Calculated properties

Within AMSET without the carriers' screening of phonons (r2SCAN's bands fitted to HSE06's, with spin-orbit coupling), LiTlS [P4/nmm] (temperature: 900, bands: hse06, carriers: electrons, doping: 19) is found to have a S (AMSET, ne = 10¹⁹ cm⁻³, T = 900 K) of -429 μV K⁻¹, a maximum n-type power factor at 900 K (AMSET) of 9.5 μW/(cm K²), a peak n-type thermoelectric power factor S²σ at 900 K along the most favorable axis, from AMSET of 10.2 μW/(cm K²), an AMSET n-type PF_best/PF_worst at 900 K and the optimal doping for the best axis of 1.3 and a maximum figure of merit zT under electron doping at 900 K using an assumed lattice thermal conductivity of 0.59.